Computed values

At the r2SCAN level, trigonal Ge2SbAsSe2 in #156 shows an energy of formation of -0.1 eV per atom.
At the PBEsol level, monoclinic BiLaLi2SeS3 in #6 shows an energy of formation of -1.3 eV per atom.
At the r2SCAN level, HfTaF6 in Fm-3m (remark: doubtful: a missing or small moment may come from starting with too little spin, or none) shows an energy of formation of -3.0 eV per atom.
According to r²SCAN+rVV10, Rb3Cd2Cl4F3 in Imm2 has an energy of formation of -2.3 eV per atom.
According to r²SCAN+rVV10, monoclinic NiPSe3 in #12 has an energy of formation of -0.3 eV per atom.
According to r2SCAN, Sc4BiS2 in Cmcm has an energy of formation of -1.5 eV per atom.
According to PBEsol, α-quartz-type GaAsO4 in P3121 has an energy of formation of -1.5 eV per atom. In experiments on it, the formation enthalpy is -240.6 kcal/mol (298 K).
At the r2SCAN level, tetragonal Al3Pb5F19 in #108 shows an energy of formation of -3.2 eV per atom.